Simulation summary

Task: estimate the r²SCAN+rVV10 shifted to the HSE06 gap result for sumanene (space group R3c, rhombohedral).
Answer: threshold energy for direct absorption of 1 per micrometer 3.61 eV, calculated optical absorption onset relative to Eg 0.01 eV, threshold energy for direct absorption of 10 per micrometer 4.10 eV, absorption coefficient at 589 nm from direct transitions 0.00 per μm and ideal solar cell efficiency for a 0.5 μm thick absorber with direct absorption only 0.8 %

Task: estimate the r²SCAN shifted to the HSE06 gap result for HO3PRb2 (space group Pnma, orthorhombic).
Answer: threshold energy for direct absorption of 1 per micrometer 7.07 eV, calculated optical absorption onset relative to Eg 0.34 eV, threshold energy for direct absorption of 10 per micrometer 7.68 eV, absorption coefficient at 589 nm from direct transitions 0.00 per μm and ideal solar cell efficiency for a 0.5 μm thick absorber with direct absorption only 0.0 %

Q: What does r²SCAN+rVV10 shifted to the HSE06 gap give for RbCaICl2 (space group P4/mmm)?
A: The threshold energy for direct absorption of 1 per micrometer is 5.77 eV, the calculated optical absorption onset relative to Eg is 0.18 eV, the threshold energy for direct absorption of 10 per micrometer is 6.13 eV, the absorption coefficient at 589 nm from direct transitions is 0.00 per μm and the ideal solar cell efficiency for a 0.5 μm thick absorber with direct absorption only is 0.0 %.

Q: What does r²SCAN+U shifted to the HSE06 gap give for CaF9K3Ni2 (space group P-3m1, trigonal)?
A: The threshold energy for direct absorption of 1 per micrometer is 6.86 eV, the calculated optical absorption onset relative to Eg is 0.32 eV, the threshold energy for direct absorption of 10 per micrometer is 6.91 eV, the absorption coefficient at 589 nm from direct transitions is 0.00 per μm and the ideal solar cell efficiency for a 0.5 μm thick absorber with direct absorption only is 0.0 %.

Q: What does r²SCAN+rVV10 shifted to the HSE06 gap give for CaClHS (space group C2/m, monoclinic)?
A: The threshold energy for direct absorption of 1 per micrometer is 5.61 eV, the calculated optical absorption onset relative to Eg is 0.59 eV, the threshold energy for direct absorption of 10 per micrometer is 5.92 eV, the absorption coefficient at 589 nm from direct transitions is 0.00 per μm and the ideal solar cell efficiency for a 0.5 μm thick absorber with direct absorption only is 0.0 %.

Task: estimate the r²SCAN shifted to the HSE06 gap result for CaO6SeTi (space group P-31c, trigonal).
Answer: threshold energy for direct absorption of 1 per micrometer 4.35 eV, calculated optical absorption onset relative to Eg 0.43 eV, threshold energy for direct absorption of 10 per micrometer 4.91 eV, absorption coefficient at 589 nm from direct transitions 0.00 per μm and ideal solar cell efficiency for a 0.5 μm thick absorber with direct absorption only 0.0 %

Q: What does r²SCAN shifted to the HSE06 gap give for LiCaAl3N4 (space group I41/a)?
A: The threshold energy for direct absorption of 1 per micrometer is 4.74 eV, the calculated optical absorption onset relative to Eg is 0.48 eV, the threshold energy for direct absorption of 10 per micrometer is 5.06 eV, the absorption coefficient at 589 nm from direct transitions is 0.00 per μm and the ideal solar cell efficiency for a 0.5 μm thick absorber with direct absorption only is 0.0 %.

Task: estimate the r²SCAN+U+rVV10 shifted to the HSE06 gap result for Br8Sr3V (space group C222, orthorhombic).
Answer: threshold energy for direct absorption of 1 per micrometer 5.26 eV, calculated optical absorption onset relative to Eg 1.04 eV, threshold energy for direct absorption of 10 per micrometer 6.29 eV, absorption coefficient at 589 nm from direct transitions 0.00 per μm and ideal solar cell efficiency for a 0.5 μm thick absorber with direct absorption only 0.0 %

Task: estimate the r²SCAN shifted to the HSE06 gap result for O8Rb4TlY3 (space group R-3m, rhombohedral).
Answer: threshold energy for direct absorption of 1 per micrometer 3.36 eV, calculated optical absorption onset relative to Eg 0.47 eV, threshold energy for direct absorption of 10 per micrometer 4.01 eV, absorption coefficient at 589 nm from direct transitions 0.00 per μm and ideal solar cell efficiency for a 0.5 μm thick absorber with direct absorption only 1.6 %

Task: estimate the r²SCAN+U shifted to the HSE06 gap result for Li3Mn(PO4)2 (space group C2/c).
Answer: threshold energy for direct absorption of 1 per micrometer 3.79 eV, calculated optical absorption onset relative to Eg 0.19 eV, threshold energy for direct absorption of 10 per micrometer 4.84 eV, absorption coefficient at 589 nm from direct transitions 0.00 per μm and ideal solar cell efficiency for a 0.5 μm thick absorber with direct absorption only 0.3 %

Q: What does r²SCAN+rVV10 shifted to the HSE06 gap give for ordered Na2Se0.5S0.5 (space group I41/amd, tetragonal)?
A: The threshold energy for direct absorption of 1 per micrometer is 3.29 eV, the calculated optical absorption onset relative to Eg is 0.02 eV, the threshold energy for direct absorption of 10 per micrometer is 4.03 eV, the absorption coefficient at 589 nm from direct transitions is 0.00 per μm and the ideal solar cell efficiency for a 0.5 μm thick absorber with direct absorption only is 2.3 %.

Task: estimate the r²SCAN shifted to the HSE06 gap result for Cs3O8PuY3 (space group R-3m, rhombohedral).
Answer: threshold energy for direct absorption of 1 per micrometer 3.37 eV, calculated optical absorption onset relative to Eg 0.18 eV, threshold energy for direct absorption of 10 per micrometer 5.92 eV, absorption coefficient at 589 nm from direct transitions 0.00 per μm and ideal solar cell efficiency for a 0.5 μm thick absorber with direct absorption only 1.3 %

Q: What does r²SCAN+rVV10 shifted to the HSE06 gap give for KNa2PuI6 (space group R3)?
A: The threshold energy for direct absorption of 1 per micrometer is 3.76 eV, the calculated optical absorption onset relative to Eg is 0.88 eV, the threshold energy for direct absorption of 10 per micrometer is 5.26 eV, the absorption coefficient at 589 nm from direct transitions is 0.00 per μm and the ideal solar cell efficiency for a 0.5 μm thick absorber with direct absorption only is 1.0 %.

Q: What does r²SCAN+rVV10 shifted to the HSE06 gap give for C20H20N10NiO2S4 (space group P-1, triclinic)?
A: The threshold energy for direct absorption of 1 per micrometer is 3.17 eV, the calculated optical absorption onset relative to Eg is 0.17 eV, the threshold energy for direct absorption of 10 per micrometer is 3.31 eV, the absorption coefficient at 589 nm from direct transitions is 0.00 per μm and the ideal solar cell efficiency for a 0.5 μm thick absorber with direct absorption only is 2.0 %.

Task: estimate the r²SCAN shifted to the HSE06 gap result for Li2Mg3NpS6 (space group C2/m, monoclinic).
Answer: threshold energy for direct absorption of 1 per micrometer 3.02 eV, calculated optical absorption onset relative to Eg 0.12 eV, threshold energy for direct absorption of 10 per micrometer 3.62 eV, absorption coefficient at 589 nm from direct transitions 0.00 per μm and ideal solar cell efficiency for a 0.5 μm thick absorber with direct absorption only 3.9 %

Task: estimate the r²SCAN+rVV10 shifted to the HSE06 gap result for Br6Cd2KNa (space group R3, rhombohedral).
Answer: threshold energy for direct absorption of 1 per micrometer 3.24 eV, calculated optical absorption onset relative to Eg 0.21 eV, threshold energy for direct absorption of 10 per micrometer 3.96 eV, absorption coefficient at 589 nm from direct transitions 0.00 per μm and ideal solar cell efficiency for a 0.5 μm thick absorber with direct absorption only 2.4 %

Task: estimate the r²SCAN+U+rVV10 shifted to the HSE06 gap result for F12NiV2 (space group P-1, triclinic).
Answer: threshold energy for direct absorption of 1 per micrometer 3.40 eV, calculated optical absorption onset relative to Eg 0.09 eV, threshold energy for direct absorption of 10 per micrometer 3.55 eV, absorption coefficient at 589 nm from direct transitions 0.00 per μm and ideal solar cell efficiency for a 0.5 μm thick absorber with direct absorption only 1.7 %

Task: estimate the r²SCAN shifted to the HSE06 gap result for RbLiFeSe2 (space group I-4m2).
Answer: threshold energy for direct absorption of 1 per micrometer 2.83 eV, calculated optical absorption onset relative to Eg 0.17 eV, threshold energy for direct absorption of 10 per micrometer 3.03 eV, absorption coefficient at 589 nm from direct transitions 0.00 per μm and ideal solar cell efficiency for a 0.5 μm thick absorber with direct absorption only 6.1 %

Q: What does r²SCAN+rVV10 shifted to the HSE06 gap give for TlCaPS4 (space group P21/m)?
A: The threshold energy for direct absorption of 1 per micrometer is 3.60 eV, the threshold energy for direct absorption of 10 per micrometer is 4.22 eV and the absorption coefficient at 589 nm from direct transitions is 0.00 per μm.

Task: estimate the r²SCAN shifted to the HSE06 gap result for O8P2SrZr (space group P-3m1, trigonal).
Answer: threshold energy for direct absorption of 1 per micrometer 5.54 eV, calculated optical absorption onset relative to Eg 0.12 eV, threshold energy for direct absorption of 10 per micrometer 6.05 eV, absorption coefficient at 589 nm from direct transitions 0.00 per μm and ideal solar cell efficiency for a 0.5 μm thick absorber with direct absorption only 0.0 %

Q: What does r²SCAN shifted to the HSE06 gap give for B5K2O12SrV (space group P21, monoclinic)?
A: The threshold energy for direct absorption of 1 per micrometer is 5.70 eV, the calculated optical absorption onset relative to Eg is 0.02 eV, the threshold energy for direct absorption of 10 per micrometer is 5.71 eV, the absorption coefficient at 589 nm from direct transitions is 0.00 per μm and the ideal solar cell efficiency for a 0.5 μm thick absorber with direct absorption only is 0.0 %.

Task: estimate the r²SCAN+rVV10 shifted to the HSE06 gap result for Br5Ca2Rb (space group Immm, orthorhombic).
Answer: threshold energy for direct absorption of 1 per micrometer 5.30 eV, calculated optical absorption onset relative to Eg 0.22 eV, threshold energy for direct absorption of 10 per micrometer 5.69 eV, absorption coefficient at 589 nm from direct transitions 0.00 per μm and ideal solar cell efficiency for a 0.5 μm thick absorber with direct absorption only 0.0 %

Q: What does r²SCAN+rVV10 shifted to the HSE06 gap give for O6Pb3W (space group P21/c, monoclinic)?
A: The threshold energy for direct absorption of 1 per micrometer is 3.46 eV, the calculated optical absorption onset relative to Eg is 0.41 eV, the threshold energy for direct absorption of 10 per micrometer is 3.77 eV, the absorption coefficient at 589 nm from direct transitions is 0.00 per μm and the ideal solar cell efficiency for a 0.5 μm thick absorber with direct absorption only is 1.5 %.

Q: What does r²SCAN shifted to the HSE06 gap give for AgF6PbSc (space group P-31c, trigonal)?
A: The threshold energy for direct absorption of 1 per micrometer is 5.63 eV, the calculated optical absorption onset relative to Eg is 0.49 eV, the threshold energy for direct absorption of 10 per micrometer is 6.56 eV, the absorption coefficient at 589 nm from direct transitions is 0.00 per μm and the ideal solar cell efficiency for a 0.5 μm thick absorber with direct absorption only is 0.0 %.

Q: What does r²SCAN+rVV10 shifted to the HSE06 gap give for C9H20Cl4N4O2Si (space group P21)?
A: The threshold energy for direct absorption of 1 per micrometer is 5.30 eV, the calculated optical absorption onset relative to Eg is 0.22 eV, the threshold energy for direct absorption of 10 per micrometer is 6.98 eV, the absorption coefficient at 589 nm from direct transitions is 0.00 per μm and the ideal solar cell efficiency for a 0.5 μm thick absorber with direct absorption only is 0.0 %.

Task: estimate the r²SCAN shifted to the HSE06 gap result for N2OZr2 (space group I4/mmm, tetragonal).
Answer: threshold energy for direct absorption of 1 per micrometer 3.05 eV, calculated optical absorption onset relative to Eg 0.36 eV, threshold energy for direct absorption of 10 per micrometer 3.39 eV, absorption coefficient at 589 nm from direct transitions 0.00 per μm and ideal solar cell efficiency for a 0.5 μm thick absorber with direct absorption only 3.4 %

Task: estimate the r²SCAN shifted to the HSE06 gap result for barium hexagallate (space group P63mc, hexagonal).
Answer: threshold energy for direct absorption of 1 per micrometer 4.41 eV, calculated optical absorption onset relative to Eg 0.32 eV, threshold energy for direct absorption of 10 per micrometer 5.56 eV, absorption coefficient at 589 nm from direct transitions 0.00 per μm and ideal solar cell efficiency for a 0.5 μm thick absorber with direct absorption only 0.0 %

Task: estimate the r²SCAN shifted to the HSE06 gap result for InLi2O4Rh (space group P2/m, monoclinic).
Answer: threshold energy for direct absorption of 1 per micrometer 3.78 eV, calculated optical absorption onset relative to Eg 0.57 eV, threshold energy for direct absorption of 10 per micrometer 4.15 eV, absorption coefficient at 589 nm from direct transitions 0.00 per μm and ideal solar cell efficiency for a 0.5 μm thick absorber with direct absorption only 0.4 %

Task: estimate the r²SCAN+U shifted to the HSE06 gap result for F7K2Mn2Rb (space group I4/mmm, tetragonal).
Answer: threshold energy for direct absorption of 1 per micrometer 6.69 eV, calculated optical absorption onset relative to Eg 1.55 eV, threshold energy for direct absorption of 10 per micrometer 7.72 eV, absorption coefficient at 589 nm from direct transitions 0.00 per μm and ideal solar cell efficiency for a 0.5 μm thick absorber with direct absorption only 0.0 %

Q: What does r²SCAN shifted to the HSE06 gap give for Ba2Hf7O16 (space group R-3)?
A: The threshold energy for direct absorption of 1 per micrometer is 5.95 eV, the calculated optical absorption onset relative to Eg is 0.25 eV, the threshold energy for direct absorption of 10 per micrometer is 6.50 eV, the absorption coefficient at 589 nm from direct transitions is 0.00 per μm and the ideal solar cell efficiency for a 0.5 μm thick absorber with direct absorption only is 0.0 %.

Task: estimate the r²SCAN+rVV10 shifted to the HSE06 gap result for C3H4N4 (space group P-1, triclinic).
Answer: threshold energy for direct absorption of 1 per micrometer 3.62 eV, calculated optical absorption onset relative to Eg 0.09 eV, threshold energy for direct absorption of 10 per micrometer 3.90 eV, absorption coefficient at 589 nm from direct transitions 0.00 per μm and ideal solar cell efficiency for a 0.5 μm thick absorber with direct absorption only 0.8 %

Q: What does r²SCAN+U+rVV10 shifted to the HSE06 gap give for NiFe2Br6Cl2 (space group P-3)?
A: The threshold energy for direct absorption of 1 per micrometer is 2.90 eV, the calculated optical absorption onset relative to Eg is 0.29 eV, the threshold energy for direct absorption of 10 per micrometer is 2.99 eV, the absorption coefficient at 589 nm from direct transitions is 0.00 per μm and the ideal solar cell efficiency for a 0.5 μm thick absorber with direct absorption only is 5.1 %.